Within r2SCAN, Nb2VRu5 (space group Pbam) is found to have a number of electrons in occupied 4d states per Nb atom of 4.0, an EF-referenced center of mass of the occupied Nb 4d partial DOS of -3.29 eV, a number of electrons in occupied 3d states per V atom of 3.7, an EF-referenced center of mass of the occupied V 3d partial DOS of -2.64 eV, a number of electrons in occupied 4d states per Ru atom of 7.3 and an EF-referenced center of mass of the occupied Ru 4d partial DOS of -2.92 eV.
Within r²SCAN+D3(BJ), Ti2Te5Se (space group Pm) is found to have an E_f of -0.64 eV atom⁻¹.
tetragonal ZnCo₅Zr₂B₂ (space group P4/mbm, no. 127) was studied in r2SCAN, where its maximum spin moment within an atomic sphere equals 0.71 Bohr magnetons, its average spin splitting in the highest 1 eV of occupied states equals 0.043 eV, its avg. spin splitting (CBM to CBM + 1 eV) equals 0.038 eV, its largest transport spin polarization equals 18 % and its energy of the lowest competing magnetic order relative to the lowest altermagnetic order equals 0.5 meV per magnetic atom.
La2Rh4BiAs3 (space group P-4m2) was studied in r2SCAN, where its real part of the dielectric function at 633 nm equals 2.3 and its Im(ε) at 633 nm equals 15.
Within r2SCAN, VWSi4 (space group C2/m) is found to have a L* of 73, an a* value of -4, a CIELAB b* of -3 and a C* value in CIELAB color space of 5.
Within r²SCAN+rVV10, monoclinic PtFrP (space group P2₁/c, no. 14) is found to have an interband ε2 at 3 eV of 6.2 and an interband ε2 at 5 eV of 5.3.
tetragonal Mo₂SrO₄ (space group I4₁/amd, no. 141) was studied in r²SCAN+U, where its bulk modulus equals 133 GPa.
Within r2SCAN, rhombohedral Al₂Pt₇Ba₃ (space group R-3m, no. 166) (remark: metallic, and in good metals electrons carry most of the heat) is found to have a bulk-to-shear modulus ratio of 2.52, a longitudinal wave velocity of 3.67 km/s, a S-wave velocity VS of 1.87 km/s, an average speed of sound of 2.10 km/s, a Debye temperature (ΘD) of 229 K and a κ_min of 0.55 W/(m·K).
monoclinic Nd(NO₃)(SO₄)·3H₂O (space group P2₁/m, no. 11) was studied in r²SCAN+rVV10, where its bulk modulus equals 41 GPa.
Within r2SCAN, monoclinic InAg₂Ca₈ (space group Cm, no. 8) is found to have a product of resistivity and electron mean free path along the least favourable axis of 37.9 ×10⁻¹⁶ Ω m².
monoclinic FeP₃O₁₁ (space group C2/c, no. 15) (at a temperature of 300 K) was studied in r²SCAN+U, where its cubic-to-harmonic force ratio in percent at classical thermal displacements equals 13, its percent 4-phonon contribution to τ⁻¹ of heat-carrying phonons equals 19 and its percentage contribution of tunneling to thermal conductivity equals 10.
Within r2SCAN, a monoclinic Sr₃Ge₂N₂(001) slab (space group P2₁/m, no. 11) (outermost layer Sr (out of SrGe), subsurface N, Ge (out of SrGe) and Sr) is found to have a directionally averaged tensile surface stress of 0.8 N/m.
Within r2SCAN, Ti3Ru4Ga (space group Pmmm) is found to have an E_f of -0.77 eV atom⁻¹.
trigonal PtHfSSe₃ (space group P3m1, no. 156) (P = 6 GPa) was studied in r²SCAN+D3(BJ), where its V/N equals 20.3 A^3/atom.
Within r²SCAN with HSE06 band edges, F at an interstitial site in B-Ta₂O₅ (under the most favorable growth conditions for the defect) is found to have a defect formation energy E^f for a mid-gap Fermi level of 2.70 eV.
Ruᵢ migration in CdTe (2+ charge state, unpaired electrons: 4) was studied in r2SCAN (remark: The search reached its limit of time before it had tried every likely hop, so a lower path is likelier than usual), where its 3D migration energy barrier Em equals 0.40 eV.